First-principles data

Ag2SiSTe2 [#36] was studied in hybrid DFT (HSE06), where its volume of the unit cell (Z = 4) equals 651.0 Å³.
carborundum [#156] was studied in GFN1-xTB (tight binding), where its unit cell volume (Z = 3) equals 70.90 Å³ and its volume per atom equals 11.82 Å³.
Within LAK, half-Heusler titanium nickel stannide [#216] is found to have a conventional cell volume of 215.6 Å³ and a number of atoms in the cell of 12.
germanium(IV) oxide [#119] was studied in DFT (LDA), where its cell volume equals 388.4 Å³ and its number of formula units Z equals 8.
Within DFT (LDA), Sn4C3Ge [P-43m] is found to have a cell volume V of 142.8 Å³ and a number of formula units Z of 1.
Co3Fe [Pm-3m] was studied in revPBE, where its cell volume (4 atoms) equals 45.76 Å³.
Sc5Pb3 [P63/mcm] was studied in BEEF-vdW, where its unit cell volume equals 397.3 Å³ and its number of formula units Z equals 2.
Within DFT (r2SCAN), AlCs2HF4 [#123] is found to have a cell volume (Z = 1) of 165.7 Å³.